{"formula": "SnAuPd", "sg": "I4mm, #107", "case": "(110) surface plane, 7.5 Å thin film", "xc": "PBEsol", "workfunction [eV]": 4.59}
{"formula": "CsRbCl₂O₆", "sg": "C2/c, #15", "xc": "HSE06", "theoretical VBM–CBM gap [eV]": 7.26}
{"formula": "ordered Mg₀.₂₅Zn₀.₇₅Ag", "sg": "Pmm2, #25", "xc": "r2SCAN", "R(450 nm) [%]": 65, "R(550 nm) [%]": 65, "R(633 nm) [%]": 74, "R(650 nm) [%]": 75}
{"formula": "C₄H₄Mo₂N₂O₆", "sg": "Pbca, #61", "xc": "HSE06", "theoretical direct gap E_g^dir [eV]": 2.13, "theoretical E_gap with SO coupling [eV]": 2.13}
{"formula": "CuAu-ordered Ga₀.₅Al₀.₅N", "case": "at T = 300 K", "xc": "r2SCAN", "50% thermal conductivity accumulation frequency [cm-1]": 121, "90% thermal conductivity accumulation frequency [cm-1]": 291}
{"formula": "W₃Nb₅", "sg": "R3̄m, #166", "case": "(112̄0) surface plane", "xc": "r2SCAN", "specific surface energy [J m-2]": 2.69}
{"formula": "TaMnMgO₆", "sg": "P4₂nm, #102", "xc": "HSE06", "maximum absolute local magnetic moment on Mn (atomic-sphere integration) [Bohr magnetons]": 2.54, "maximum absolute local magnetic moment on O (atomic-sphere integration) [Bohr magnetons]": 0.34}
{"formula": "PdBaO₃", "sg": "P6₃/mmc, #194", "xc": "r2SCAN", "ΔE_hull [meV atom⁻¹]": 25, "cohesive energy per atom [eV per atom]": 4.57, "theoretical density [g/cm3]": 6.54}
{"formula": "Ti₃ScMg₂S₈", "sg": "R3̄m, #166", "xc": "r2SCAN", "Sc 3d orbital occupancy per atom": 1.6, "Ti 3d orbital occupancy per atom": 2.6, "titanium 3d band centre (filled states only, Fermi level at zero) [eV]": -2.84, "S 3p orbital occupancy per atom": 5.0, "sulfur 3p band centre (filled states only, Fermi level at zero) [eV]": -3.85}
{"formula": "Ga₂CaAs₂", "sg": "P6₃/mmc, #194", "case": "(101̄1) surface plane, half a plane of CaGa₂ termination above Ga", "xc": "r2SCAN", "tensile surface stress τ averaged over in-plane directions [N/m]": 0.6}
{"formula": "Rb2HgSnTe4", "sg": "I-42m", "xc": "r2SCAN with spin–orbit coupling", "remark": "The undoped crystal's own electrons and holes change the coefficient by 10 μV/K or more up to 10¹⁸ per cm³ at 600 K and up to 10¹⁹ at 900 K, and the second set's often at heavier doping and lower temperature too. Those values, of which some even have their sign reversed, hang on the gap, and on giving electrons and holes the same relaxation time. r2SCAN usually makes a gap too narrow. HSE06 gives these bands a gap of 1.00 eV", "intrinsic electrical conductivity divided by the relaxation time at 300 K [×10¹⁸ per Ω m s]": 8.2e-06, "intrinsic electrical conductivity divided by the relaxation time at 600 K [×10¹⁸ per Ω m s]": 0.0097, "intrinsic electrical conductivity divided by the relaxation time at 900 K [×10¹⁸ per Ω m s]": 0.13}
{"formula": "InGaTe", "sg": "P3m1", "case": "(01-12) surface", "xc": "r2SCAN", "specific surface energy [J m-2]": 0.31}
{"formula": "InAgSr₆", "sg": "I4/mmm, #139", "case": "under uniaxial strain of +0.75% in the [110] direction", "xc": "MACE-MPA-0 (machine-learned potential)", "average volume per atom [A^3/atom]": 43.7}
{"formula": "U₂CuLi₃S₆", "sg": "P1̄, #2", "xc": "r2SCAN", "absolute local spin moment on U including SOC [Bohr magnetons]": 1.77, "net spin magnetisation including spin-orbit coupling [μB per formula unit]": 3.77}
{"formula": "Li₃GaB₂O₆", "sg": "P1̄, #2", "case": "at T = 300 K", "xc": "r2SCAN", "phonon frequency below which 50% of the heat is carried for a grain size of 100 nm [cm-1]": 81, "phonon frequency below which 90% of the heat is carried for a grain size of 100 nm [cm-1]": 201}
{"formula": "UO₅Se", "sg": "P2₁/m, #11", "case": "CB electrons", "xc": "r2SCAN with spin–orbit coupling", "remark": "The electrons are so heavy that they may hop rather than move in bands, which the calculation assumes", "Seebeck coefficient α for a doping density of 1e+18/cm³ at 300 K [μV K⁻¹]": -817, "Seebeck coefficient α for a doping density of 1e+19/cm³ at 300 K [μV K⁻¹]": -618, "Seebeck coefficient α for a doping density of 1e+20/cm³ at 300 K [μV K⁻¹]": -420, "Seebeck coefficient α for a doping density of 1e+21/cm³ at 300 K [μV K⁻¹]": -220}
{"formula": "Al3NP2", "sg": "P-4m2", "xc": "AK13", "theoretical largest spacing between adjacent energy levels near the Fermi level [eV]": 1.301, "theoretical energy gap between occupied and unoccupied states [eV]": 1.301}
{"formula": "MgAg₂Cl₆", "sg": "P2₁/c, #14", "xc": "r2SCAN+rVV10", "enthalpy of formation [eV per atom]": -1.10}
{"formula": "Ga₅Rh₆Cr", "sg": "Cmmm, #65", "xc": "r2SCAN", "mean atoms-in-molecules (AIM) charge on Cr [e]": 0.95, "mean atoms-in-molecules (AIM) charge on Rh [e]": -0.69, "mean atoms-in-molecules (AIM) charge on Ga [e]": 0.64}
{"formula": "ZrUS₄", "sg": "C2/m, #12", "xc": "r2SCAN+rVV10", "energy cost of exfoliation per unit area (ΔE_exf) [meV/Å^2]": 15.7, "exfoliation energy [meV atom⁻¹]": 68, "interlayer binding energy for an energetically more favourable stacking [meV/Å^2]": 16.4, "N(E_F) of the monolayer [per eV per atom]": 0.32}
{"formula": "Am2TiO4", "sg": "I4/mmm", "xc": "r2SCAN+U", "Am 6d contribution to N(E_F) in states per eV per Am atom": 0.013, "Am 5f contribution to N(E_F) in states per eV per Am atom": 0.69, "Ti 3d contribution to N(E_F) in states per eV per Ti atom": 0.072, "O 2p contribution to N(E_F) in states per eV per O atom": 0.028}
{"formula": "Sn₄Pt₃MnSr₂", "sg": "P4̄m2, #115", "xc": "r2SCAN", "Sn 5p orbital occupancy per atom": 3.1, "tin 5p band centre (filled states only, Fermi level at zero) [eV]": -2.99}
{"formula": "PtCo₄Ti", "sg": "F4̄3m, #216", "xc": "r2SCAN", "ε_2^inter(3 eV)": 21, "ε_2^inter(5 eV)": 8.2}
{"formula": "LaScB₂O₆", "sg": "R3̄, #148", "xc": "r2SCAN", "ratio of bulk modulus to shear modulus": 2.81, "P-wave velocity V_P [km s⁻¹]": 7.09, "sound velocity v_T (shear mode) [km s⁻¹]": 3.48, "average sound velocity [km s⁻¹]": 3.91, "Debye temperature T_D [K]": 511, "minimum phonon thermal conductivity [W/m-K]": 1.5}
{"formula": "LaYS2F2", "sg": "P4mm", "xc": "r2SCAN with spin–orbit coupling", "900 K thermoelectric power (TEP) without doping [μV K⁻¹]": -549}
{"formula": "Rh₂Nb₆Ta", "sg": "C2/m, #12", "xc": "r2SCAN", "theoretical VBM–CBM gap [eV]": 0.00}
{"formula": "monoclinic TaCeO₄", "sg": "P2₁/c, #14", "xc": "r2SCAN+U shifted to the HSE06 gap", "refractive index at 589 nm for light polarized at 24° to a": 2.09, "refractive index n along [010] at λ = 589 nm": 2.14, "principal refractive index at 589 nm (axis inclined 35° to c)": 2.15}
{"formula": "HgCu₂I₄", "sg": "P4̄2m, #111", "xc": "r2SCAN+rVV10", "m_h* (ab plane) [mₑ]": 1.1, "hole effective mass along [001] [mₑ]": 1.4}
{"formula": "Rh₄Sr₂Ge₃Sb", "sg": "P4̄m2, #115", "xc": "r2SCAN", "enthalpy of formation [eV per atom]": -0.75}
{"formula": "AlCuTeS", "sg": "I2₁2₁2₁, #24", "xc": "r2SCAN with spin–orbit coupling", "remark": "The undoped crystal's own electrons and holes change the coefficient by 10 μV/K or more up to 10¹⁸ per cm³ at 900 K, and the second set's often at heavier doping and lower temperature too. Those values hang on the gap, and on giving electrons and holes the same relaxation time. r2SCAN usually makes a gap too narrow. HSE06 gives these bands a gap of 1.65 eV", "S_undoped(600 K) with DOS scattering [μV K⁻¹]": -918, "S_undoped(900 K) with DOS scattering [μV K⁻¹]": -620}
{"formula": "ordered Ge₀.₅Si₀.₅S₂", "sg": "I4̄, #82", "case": "H at an interstitial site", "xc": "DD-RSH-CAM", "charge-state transition level (+/-) referenced to the VBM [eV]": 2.86, "charge-state transition level (+/-) under the CBM [eV]": 1.47}
{"formula": "BiEuBa₂Na₃Sb₂", "sg": "Amm2, #38", "xc": "HSE06", "theoretical VBM–CBM gap [eV]": 1.18}